Computed values

Crystal & Space group & Theory & Result \\
\hline
Ca2RuTcO6 & P2_1/c, no. 14 & r2SCAN & cell volume V 229.0 Å³; number of formula units Z 2 \\
Ba5Ca & P4/mmm & PBEsol & cell volume V 329.4 Å³; number of formula units Z 1 \\
Ba3Rh4Ge4 & I-43m, no. 217 & PBE & cell volume V (Z = 2) 497.2 Å³ \\
Ge3C & P-6m2, no. 187 & PBEsol & cell volume V (8 atoms) 139.0 Å³ \\
RuNi5Cu4 & P4/mmm & PET-OMat-S (machine-learned potential) & cell volume V 114.6 Å³; number of formula units Z 1 \\
LaRu2Ge2 & I4/mmm, no. 139 & r2SCAN & cell volume V 188.2 Å³; number of formula units Z 2; volume per atom 18.82 Å³ \\
BiIn2S4 & Imma & r²SCAN+rVV10 & cell volume V (28 atoms) 717.1 Å³; volume per atom 25.61 Å³ \\
Ca2Ir3Pb & R-3m, no. 166 & PBEsol & cell volume V (hexagonal axes, 18 atoms) 347.5 Å³; volume per atom 19.30 Å³ \\